DFT results

| crystal | case | theory | result |
|---|---|---|---|
| cupric molybdate-III | Cu 2p3/2 level | HSE06 hybrid DFT | E_B measured from E_VBM 928.85 eV |
| monoclinic copper germanium sulphide | Cu 2p level, reference: copper, in space group 225 | r2SCAN meta-GGA | E_B measured from E_VBM 932.49 eV; chemical shift of the core level -0.21 eV; initial-state BE shift -0.97 eV; BE shift due to core-hole screening 0.76 eV |